Computed values

Compound, Symmetry, Method, Result
CrMnSi2, "P21, No. 4", r2SCAN, m(Cr) 1.28 μB; m(Mn) 1.81 μB
CsMgMoCl6, "P312, No. 149", r2SCAN+U+rVV10, m(Mo) 2.16 μB
PaOBr2, "R3m, No. 160", r2SCAN+rVV10, m(Pa) 0.64 μB
ScTaCo4, F-43m, r2SCAN, m(Sc) -0.26 μB; m(Ta) -0.38 μB; m(Co) 1.39 μB